First-principles data

Q: What does DFT (r2SCAN) give for GeLaPd2 (space group Pnma)?
A: The bulk modulus is 108 GPa.

Q: What does r2SCAN+rVV10 give for Sc2Te3 (space group Fddd)?
A: The bulk modulus is 42 GPa.

Q: What does r2SCAN+rVV10 give for Al4BeSb4Te4Zn3 (space group Pm)?
A: The bulk modulus is 54 GPa.

Q: What does DFT (r2SCAN) give for In2NaO4Rb (space group R-3m)?
A: The bulk modulus is 102 GPa.

Task: estimate the DFT (r2SCAN) result for BiCuS (space group P1).
Answer: bulk modulus 37 GPa

Q: What does DFT (r2SCAN) give for BaCuN (space group C2/c)?
A: The bulk modulus is 58 GPa.

Q: What does DFT (r2SCAN) give for CoH6KMg (space group P312)?
A: The bulk modulus is 34 GPa.

Q: What does DFT (r2SCAN) give for CaCu2Zn2 (space group I4/mmm)?
A: The bulk modulus is 74 GPa.